Simulation summary

Compound & Symmetry & Case & Method & Remark & Result \\
\hline
BaAg$_{2}$Sn$_{2}$ & I4/mmm & (100) in-plane biaxial strain of -0.75% & HSE06 & - & D(E) averaged from about 0.2 eV below to about 0.2 eV above E$_{F}$ 0.336 states/eV per atom; strain energy per atom 1.006 meV per atom; mean in-plane stress σ$_{∥}$ (positive = tensile) -0.802 GPa \\
L11 PtCu & - & -0.5% uniaxial strain parallel to [11-20] & AM05 & - & D(E) averaged from about 0.2 eV below to about 0.2 eV above E$_{F}$ 0.439 states/eV per atom; average v$_{F}$ 7.211 10⁵ m/s \\
Pb$_{2}$SSe$_{2}$Te & P3m1 & - & LDA & - & D(E) averaged from about 0.2 eV below to about 0.2 eV above E$_{F}$ 0.200 states/eV per atom \\
In$_{4}$Pb & P-3m1 & - & HSE06 & - & D(E) averaged from about 0.2 eV below to about 0.2 eV above E$_{F}$ 0.399 states/eV per atom \\
WCo5Pt6 & Cmmm & (010) surface, 11.3 Å film & r2SCAN+rVV10 & - & D(E) averaged from about 0.2 eV below to about 0.2 eV above E$_{F}$ 0.696 states/eV per atom; spin polarization near E$_{F}$ -39.24 %; largest local magnetic moment (spin contribution) 2.137 Bohr magnetons \\
SrHgIn$_{3}$ & I4mm & in the SrCuIn$_{3}$ lattice & HSE06 & - & D(E) averaged from about 0.2 eV below to about 0.2 eV above E$_{F}$ 0.221 states/eV per atom \\
Sc3Rh2Pt & P4/mmm & -1% biaxial strain in the (001) plane & HSE06 & doubtful: the k-mesh, or the interpolation on it, may be too coarse & D(E) averaged from about 0.2 eV below to about 0.2 eV above E$_{F}$ 0.334 states/eV per atom; strain energy per atom 3.248 meV per atom; mean in-plane stress σ$_{∥}$ (positive = tensile) -3.116 GPa \\
Mn$_{4}$CoAl$_{5}$ & P4/mmm & (001) in-plane biaxial strain of +1% & SCAN & - & D(E) averaged from about 0.2 eV below to about 0.2 eV above E$_{F}$ 0.452 states/eV per atom; spin polarization near E$_{F}$ -36.66 %; largest local magnetic moment (spin contribution) 2.801 Bohr magnetons \\
RuIr & P-3m1 & -3% biaxial strain in the (0001) plane, other dimensions held & WC & doubtful: the average over energy may be far from the value at the Fermi level itself, and can even change the other way & D(E) averaged from about 0.2 eV below to about 0.2 eV above E$_{F}$ 0.845 states/eV per atom \\
(001) NiAu surface & P4/nmm & thickness t = 13.9 Å & HSE06 & - & D(E) averaged from about 0.2 eV below to about 0.2 eV above E$_{F}$ 0.244 states/eV per atom; spin polarization near E$_{F}$ -13.33 %; largest local magnetic moment (spin contribution) 0.864 Bohr magnetons \\
IrRhZnAl & F-43m & (110) in-plane biaxial strain of -0.8% & HSEsol+SOC & - & D(E) averaged from about 0.2 eV below to about 0.2 eV above E$_{F}$ 0.187 states/eV per atom; average v$_{F}$ 11.64 10⁵ m/s; strain energy per atom 2.465 meV per atom; mean in-plane stress σ$_{∥}$ (positive = tensile) -3.865 GPa \\
TaMoAsP & Imm2 & - & LDA & - & D(E) averaged from about 0.2 eV below to about 0.2 eV above E$_{F}$ 0.403 states/eV per atom; average v$_{F}$ 4.562 10⁵ m/s \\
Pt$_{6}$SiSb & P4/mmm & - & TM & - & D(E) averaged from about 0.2 eV below to about 0.2 eV above E$_{F}$ 0.600 states/eV per atom \\
MgCu$_{2}$Ga & P4/mmm & - & r2SCAN & - & D(E) averaged from about 0.2 eV below to about 0.2 eV above E$_{F}$ 0.242 states/eV per atom; average v$_{F}$ 11.28 10⁵ m/s \\
B2 TiAl & - & - & WC & - & D(E) averaged from about 0.2 eV below to about 0.2 eV above E$_{F}$ 1.190 states/eV per atom; average v$_{F}$ 2.677 10⁵ m/s \\
La$_{3}$YIn$_{4}$ & P4/mmm & +3% uniaxial strain parallel to [100] & PBEsol & - & D(E) averaged from about 0.2 eV below to about 0.2 eV above E$_{F}$ 0.569 states/eV per atom; strain energy per atom 1.587 meV per atom; uniaxial stress (tension positive) 0.508 GPa \\